Computed values

formula & space group & case & functional & remark & result \\
\hline
Rb$_{6}$ZnCoO$_{5}$ & Cm & - & r²SCAN+U shifted to the HSE06 gap & - & calculated onset above band gap 0.37 eV; onset of direct absorption at 10 per μm 3.93 eV; direct absorption at 589 nm 0.00 per μm; efficiency of an ideal solar cell 0.5 μm thick by direct absorption 8.2 % \\
CrVO$_{4}$-III & - & start: r²SCAN & spin-polarised G0W0 from r²SCAN (with PBEsol+U's spin-orbit coupling added) & - & band gap by G0W0 from r2SCAN with spin-orbit coupling 3.10 eV; splitting of the conduction edge between the spins by G0W0 from r2SCAN with spin-orbit coupling 0.00 eV; margin from the conduction edge up to the lowest empty d level by G0W0 from r2SCAN with spin-orbit coupling 0.00 eV \\
Ge$_{40}$Te$_{33}$Se$_{27}$ glass & - & - & r²SCAN with HSE06's shift & a learned potential made the glass & refractive index at 1550 nm 3.722 \\
BaGd$_{2}$O$_{4}$ & Fd-3m & T/K = 300 & DFT (r2SCAN) & - & lattice thermal conductivity 8.4 W/(m K); isotopically pure lattice thermal conductivity 8.4 W/(m K); lattice thermal conductivity in 100 nm grains 4.3 W/(m K); lattice thermal diffusivity 4.3 mm²/s; isochoric heat capacity 1.95 MJ/(m³ K); heat capacity weighted anharmonic linewidth percent of frequency 2.7 \\
Sc6SbS4 & P21/m & Pb substituting for Sb, 1 in 4 & DFT-LDA & - & density of states within about 0.4 eV of the Fermi level 0.633 states/eV per atom \\
KZn(HPO4)(H2PO4)·H2O & P-1 & (100) surface, ending in H over O (out of HO2), HO (out of HO2) and HO & DFT (r2SCAN) & - & filled surface states above valence top 0.26 eV; tensile surface stress averaged over directions -0.2 N/m \\
ZrPt$_{5}$Al & P4/mmm & - & DFT (r2SCAN) & - & unscreened plasma energy of free electrons 4.38 eV; least unscreened plasma energy over polarisations 3.00 eV; lowest plasmon 20.15 eV; sunlight absorbed by an opaque piece 44 %; daylight through a 10 nm film 11 %; width of hyperbolic range 0.20 eV \\
Y(SH)$_{2}$Cl & P2$_{1}$/m & - & r²SCAN+rVV10 & - & layer spacing in the crystal 7.16 Å; shortest contact between layers 2.69 Å \\
cation-ordered wurtzite Zn$_{3}$WN$_{4}$ & - & interstitial nitrogen & hybrid DFT (HSE06) & further charges may be stable & transition level above valence band (+3/+2) 0.23 eV; transition level below conduction band (+3/+2) 3.61 eV; transition level above valence band (+2/+1) 0.37 eV; transition level below conduction band (+2/+1) 3.48 eV; transition level above valence band (+1/0) 1.40 eV; transition level below conduction band (+1/0) 2.45 eV \\
CaMnF$_{6}$ & R-3 & - & r²SCAN+U & - & nearest neighbours (Mn–F) 1.81 Å; nearest neighbours (Ca–F) 2.26 Å \\
YPd$_{3}$(111) [Pm-3m]/ZrS$_{2}$(0001) [P-3m1] interface & - & - & r²SCAN+rVV10 with HSE06 band edges & this method failed a lab check: a barrier's change between two metals on one substrate & electron barrier 0.248 eV; hole barrier 1.42 eV \\
Mg$_{30}$MnFeO$_{32}$ & P4/mmm & - & r²SCAN+U & - & nearest neighbours (Fe–O) 2.05 Å; nearest neighbours (Mg–O) 2.05 Å; nearest neighbours (Mn–O) 2.16 Å \\
LaAs$_{2}$ & Cc & oxygen atom occupying an arsenic lattice site, 4a site, fractional coordinates 0.2, 0.38, 0.1, growth limit where the defect forms most readily & r²SCAN with HSE06 band edges & - & formation energy with Fermi level in mid gap 1.51 eV \\
Rb$_{2}$CrTiS$_{4}$ & Fddd & - & hybrid DFT (HSE06) & - & calculated least direct gap 1.65 eV \\
Cd$_{3}$ZnTe$_{4}$ & I-42m & - & r²SCAN and r²SCAN+rVV10 & - & refractive indices for light polarised (across c) 2.760; refractive indices for light polarised (along c) 2.750 \\
MgSeO$_{4}$ & Pnma & - & derived from diffusion Monte Carlo on cohesion (with LDA's fixed nodes) and from the RPA on formation and cohesion (on r²SCAN's orbitals) & - & shortfall of the RPA's cohesive energy 0.22 eV per atom \\
Sc$_{4}$HfPt$_{5}$ & P4/mmm & - & DFT (r2SCAN) & - & elastic constant (C11) 189 GPa; elastic constant (C12) 125 GPa; elastic constant (C13) 125 GPa; elastic constant (C33) 189 GPa; elastic constant (C44) 51.1 GPa; elastic constant (C66) 53.6 GPa \\
TiZr3S4Se4 & P3m1 & -1% uniaxial strain along [1-100] & HSE06+D3 & - & calculated smallest direct gap 0.936 eV; energy relative to the unstrained cell 1.005 meV/atom; uniaxial stress, positive in tension -1.239 GPa \\
ZnWO$_{3}$F$_{2}$ & Cmcm & vanadium atom occupying a zinc lattice site & r²SCAN with HSE06 band edges & - & zero phonon line (hole capture at charge +1) 2.74 eV; relaxation energy (hole capture at charge +1) 1.02 eV; mean phonon energy (hole capture at charge +1) 96 meV; lower bound on the Huang Rhys factor (hole capture at charge +1) 10.7; emission peak if radiative (hole capture at charge +1) 1.72 eV \\
ZnPb4S2Te3 & R3m & - & DFT (r2SCAN) & - & volume 37.5 Å³ per atom \\
MgGeP$_{2}$ & I-42d & -2% (100) biaxial strain & DFT (r2SCAN) & - & lowest optical phonon at the zone centre (negative if imaginary) 110.8 cm⁻¹ \\
CaGaF$_{5}$ & C2/c & - & DFT (r2SCAN) & - & bulk over shear modulus 2.34; longitudinal sound speed 6.11 km/s; transverse sound speed 3.19 km/s; mean sound speed 3.57 km/s; Debye temperature 441 K; minimum lattice thermal conductivity 1.2 W/(m K) \\
Y$_{3}$Mg$_{3}$PtSi$_{2}$ & P-62m & - & DFT (r2SCAN) & - & field gradient Vzz (Y) -2.10 ×10²¹ V/m²; field gradient's asymmetry (Y) 0.53; field gradient Vzz (Mg) 1.08 ×10²¹ V/m²; field gradient's asymmetry (Mg) 0.75; quadrupole coupling size (Mg) 5.18 MHz; highest NQR line (Mg) 1.43 MHz \\
CuAlBr4 & P-42c & Al on Cu's site, in equilibrium with the phases into which the crystal would decompose & r²SCAN+rVV10 with HSE06 band edges & further charges may be stable & formation energy with Fermi level at valence band top (charge +2) 0.57 eV; formation energy with Fermi level at valence band top (charge +1) 2.19 eV; formation energy with Fermi level at valence band top (charge 0) 3.82 eV \\
Ba3Sn2O7 & I4/mmm & - & hybrid DFT (HSE06) & - & bulk modulus in HSE06 125 GPa; shear modulus in HSE06 69 GPa; Young's modulus in HSE06 176 GPa \\
CrVS$_{4}$ & P-6m2 & T/K = 300 & r²SCAN+rVV10 & - & lattice thermal conductivity (a) 71 W/(m K); lattice thermal conductivity (b) 71 W/(m K); lattice thermal conductivity (c) 3.4 W/(m K) \\
Tl$_{3}$AsSe$_{4}$ (010) surface & Pnma & - & band alignment in G0W0 (on r²SCAN's bands) & - & surface ionisation energy by G0W0 5.52 eV; surface electron affinity by G0W0 at the most stable face 3.88 eV \\
Sr2LuSbO6 & C2/m & - & hybrid DFT (HSE06) & - & calculated least direct gap 5.64 eV; calculated band gap with spin-orbit coupling 5.48 eV; calculated least direct gap with spin-orbit coupling 5.64 eV \\
Ni$_{6}$Ga$_{2}$H & Fm-3m & - & DFT (r2SCAN) & - & unscreened plasma energy of free electrons 3.38 eV; lowest plasmon 17.95 eV; plasmonic quality −ε1/ε2 at 633 nm 0.62; sunlight absorbed by an opaque piece 32 %; daylight through a 10 nm film 21 %; mean interband ε2 from 800 to 2500 nm 56 \\
Tb4OsCl4 & C2/c & 189Os Mössbauer spectrum & r²SCAN+rVV10 & - & isomer shift against a source of ¹⁸⁹Ir (Os) -1.59 mm/s \\
CoRh$_{2}$F$_{11}$ & Iba2 & - & r²SCAN+U+rVV10 & - & magnetisation 0.41 T; spin polarisation at Fermi level -100 % \\
Fe$_{4}$PdNi$_{5}$ (110) surface & Pmmm & thickness t = 8.2 Å & DFT-LDA & doubtful: it includes the strain energy of another functional's geometry & surface energy 2.78 J/m² \\